| Compound | Symmetry | Theory | Volume of the unit cell [Å³] | Number of formula units Z |
|---|---|---|---|---|
| orthorhombic intermetallic Ni$_{6}$Rh$_{5}$Pt | Immm | r2SCAN | 301.7 | 2 |
| tetragonal CsBaNiCl$_{6}$ (cesium barium nickel chloride) | I$\bar{4}$m2 | r²SCAN+U+rVV10 | 454.1 | 2 |